DFT-r2SCAN run on V9S8(010) slab (space group P1, #1), outermost layer 2 S, subsurface V, from the bulk band edges finished: surface electron affinity = 4.90 eV
DFT-r2SCAN run on Mg6CdZnO8 (space group P4/mmm) finished: energy above hull = 79 meV/atom, cohesive energy = 4.73 eV/atom, density = 4.69 g/cm³